At the r2SCAN level, HfSrN₂ [#33] shows a conventional cell volume (Z = 4) of 289.9 Å³.